compound & theory & valence offset (film less substrate) [eV] & conduction offset (film less substrate) [eV] \\
\hline
tetragonal Ba$_{2}$SnO$_{4}$(001)/cubic ScPtSb(100) & r2SCAN+rVV10 with HSE06 band edges & -2.32 & 1.33 \\
Pm-3m CsCl(110) on F-43m BAs(110) & r2SCAN+rVV10 with HSE06 band edges & -1.55 & 3.28 \\
orthorhombic Ca$_{2}$SiO$_{4}$(100)/hexagonal ZnO(10$\bar{1}$0) & r2SCAN+rVV10 with HSE06 band edges & -0.445 & 2.96 \\
ferroelectric orthorhombic HfO$_{2}$(110)/SnSe(111) [Cmcm] & r2SCAN+rVV10 with HSE06 band edges & -3.62 & 1.93 \\
cubic ZnAl$_{2}$O$_{4}$(110)/cubic ZnGa$_{2}$O$_{4}$(110) & r2SCAN+rVV10 with HSE06 band edges & 0.130 & 1.75 \\
cubic ZrO$_{2}$(111)/cubic PbS(100) & r2SCAN+rVV10 with HSE06 band edges & -2.92 & 1.63 \\
orthorhombic Si$_{2}$CN$_{4}$(100)/trigonal Li$_{2}$ZrF$_{6}$(10$\bar{1}$0) & r2SCAN+rVV10 with HSE06 band edges & 4.27 & 1.05 \\
P3121 Te(10-10) on R3c ZnSnO3(11-20) & r2SCAN+rVV10 with HSE06 band edges & 2.87 & 0.139 \\